compound  space group  case  theory  remark  result
InBN₂  R3m, no. 160  -  SCAN  -  electron band mass 0.18 m₀
Gd₂CaO₄  Pnma, no. 62  -  r²SCAN and HSE06  -  ε(0) 25.7
Sr2RhAg2  C2/m  -  r2SCAN  -  real part of the dielectric function at 633 nm -1.1; ε_2 at 633 nm 13
Sr4CdHgAs4  Cm  +1% biaxial strain in the (001) plane, other dimensions held  PET-OMat-S (machine-learned potential)  without LO-TO splitting  highest phonon wavenumber at q = 0 (without LO–TO splitting) 160 1/cm